Calculated properties

Formula  Space group  Method  Result
PbSiC$_{2}$  P$\bar{4}$m2  DFT-PBEsol  cell volume (4 atoms) 54.75 Å³
cadmium zirconium tin oxide (Cd$_{2}$ZrSnO$_{6}$)  P4/mmm  MACE-MPA-0 (machine-learned potential)  conventional cell volume (Z = 1) 137.4 Å³; volume per atom 13.74 Å³
orthorhombic Ce3MnC3 (cerium manganese carbide)  #63  DFT (r2SCAN)  unit-cell volume 465.9 Å³; number of atoms in the cell 28
YPd4As2  P42/mnm  DFT (r2SCAN)  cell volume V (Z = 2) 239.5 Å³
lead mercury tin telluride (Pb$_{4}$Hg$_{2}$SnTe$_{7}$)  R3m  DFT-PBEsol  unit-cell volume (hexagonal axes) 1308 Å³; number of formula units Z 3; volume per atom 31.15 Å³
ErPO$_{4}$ (erbium phosphate)  I4$_{1}$/amd  DFT-PBEsol  unit cell volume (24 atoms) 277.7 Å³
ordered Ga$_{2.5}$Al$_{0.5}$N$_{2}$Sb  P3m1  HISS  cell volume V (12 atoms) 194.4 Å³
orthorhombic SiS2  Ibam  optPBE-vdW  volume of the unit cell 306.3 Å³; number of formula units Z 4
LaNbO$_{4}$ (lanthanum niobate)  P2$_{1}$/c  hybrid DFT (HSE06)  volume of the conventional unit cell (24 atoms) 328.3 Å³
ordered Li$_{2}$Zr$_{0.5}$Ti$_{0.5}$O$_{3}$  C2  rigid-ion Morse (force field)  volume of the unit cell 227.3 Å³; number of atoms in the cell 24
NbW$_{6}$Al intermetallic  C2/m  r2SCAN+SOC  volume of the unit cell 255.7 Å³; number of atoms in the cell 16
ZrSe$_{2}$ (zirconium diselenide)  Pca2$_{1}$  DFT-PBEsol  cell volume (12 atoms) 269.1 Å³